Cr4 N1 in Cmmm, no. 65 by MACE-MPA-0 (machine-learned potential) => cell volume (Z = 2) 104.2 Å³
BaZrSe3 in P-1 by r²SCAN+rVV10 => conventional cell volume (Z = 4) 600.8 Å³, volume per atom 30.04 Å³
Ge1 N4 Si1 Zn2 in Pc, no. 7 by r²SCAN+rVV10 => unit-cell volume (16 atoms) 171.7 Å³
ScIn in P4/mmm by DFT-r2SCAN => unit cell volume (2 atoms) 44.54 Å³